compound	space group	system	method	result
GeSi2	I41/amd	under uniaxial strain of +2% in the [100] direction	PET-OMat-S (machine-learned potential)	energy difference ΔE with respect to the unstrained lattice 3.546 meV per atom; stress along the uniaxial loading direction (positive for tension) 2.654 GPa
ordered CuIn0.5Ga0.5S2	I-4	under +5.4% shear between [001] and [110]	DFT (PBEsol)	energy difference ΔE with respect to the unstrained lattice 7.869 meV per atom; shear component of the stress tensor 2.390 GPa